DFT results

We ran r²SCAN on Cs2Al2O(OH)6 (space group Aea2) and found that its CBM effective mass is 0.45 m₀.
We ran r²SCAN on Cs2RbIrO6 (space group Fm-3m) and found that its CBM effective mass is 1.26 m₀.
When a 2D slab of FeWO4Cl (space group P4/nmm) (thickness 1 layer) is calculated with r²SCAN (remark: not the ground state), the CBM effective mass is 1.39 m₀.
We ran r2SCAN+rVV10 on BaGdAuSe3 (space group Cmcm) and found that its CBM effective mass is 1.10 m₀.
When Y7RhBr12 (space group R-3) is calculated with r2SCAN+rVV10, the CBM effective mass is 3.50 m₀.
When HgHfSe2 (space group R3m) is calculated with r2SCAN+rVV10, the CBM effective mass is 0.38 m₀.
When Al2Se5 (space group I4/m) is calculated with r²SCAN, the CBM effective mass is 0.65 m₀.
We ran r2SCAN+rVV10 on KPuI6 (space group R-3) and found that its CBM effective mass is 5.70 m₀.
We ran r²SCAN on BaHo2O4 (space group Pnma) and found that its CBM effective mass is 0.63 m₀.
We ran GGA-PBEsol on TiCoP (space group F-43m) and found that its CBM effective mass is 0.58 m₀.
When YAuOS (space group Cmme) is calculated with HSE, the CBM effective mass is 0.89 m₀.
We ran r²SCAN on Li2CaSnS4 (space group I-42m) and found that its CBM effective mass is 0.80 m₀.
We ran rev-vdW-DF2 on AsSeCl (space group P2_1/m) and found that its CBM effective mass is 0.29 m₀.
When NaSr2ReN4 (space group P21/m) is calculated with r²SCAN, the CBM effective mass is 0.99 m₀.
When AcMn3Ga4O12 (space group Im-3) is calculated with r2SCAN+U, the CBM effective mass is 7.20 m₀.
When Sr2Se3 (space group I4_1md) is calculated with r²SCAN, the CBM effective mass is 0.40 m₀.
We ran HSE06 with spin-orbit coupling where it matters on Ra2PrInTe5 (space group Cmc21) (carriers: both) (remark: without spin-orbit coupling) and found that its CBM effective mass is 0.25 m₀.
When TcO(SO4) (space group C2/c) is calculated with r²SCAN, the CBM effective mass is 3.60 m₀.
When SnAsO4F (space group C2/m) is calculated with GGA-PBEsol, the CBM effective mass is 0.41 m₀.
When Na2Li2PtO4 (space group C2/m) is calculated with r²SCAN, the CBM effective mass is 1.10 m₀.
When Mg2CdHgSSe3 (space group Amm2) is calculated with r²SCAN, the CBM effective mass is 0.16 m₀.
When C5H5CoN2S2 (space group P2_1/c) is calculated with r2SCAN+rVV10, the CBM effective mass is 5.50 m₀.
When Li6WP4 (space group P6_3mc) is calculated with r²SCAN, the CBM effective mass is 1.40 m₀.
When LuScTa2O8 (space group P2) is calculated with MS-PBEl, the CBM effective mass is 1.94 m₀.
When C5H10N2Te2 (space group C2/c) (at 2 gigapascals) is calculated with HSE06+D3(BJ), the CBM effective mass is 1.31 m₀.
When BaBiBS4 (space group C2/m) is calculated with GGA-PBEsol (remark: doubtful), the CBM effective mass is 0.50 m₀.
When Sr2GdMoO6 (space group P2_1/c) is calculated with r2SCAN+U, the CBM effective mass is 1.80 m₀.
When Cs2PbAt2Cl2 (space group I4/mmm) is calculated with r2SCAN+rVV10, the CBM effective mass is 0.41 m₀.
When baddeleyite-type HfO2 (applied [010]–[001] shear of +3%) is calculated with r²SCAN, the CBM effective mass is 1.39 m₀.
We ran r²SCAN on Li5PuO6 (space group C2/m) and found that its CBM effective mass is 5.00 m₀.
When K3NdAs2S8 (space group C2/c) is calculated with r2SCAN+rVV10, the CBM effective mass is 0.98 m₀.
We ran r2SCAN+rVV10 on CsKNbCl6 (space group P-31c) and found that its CBM effective mass is 12.00 m₀.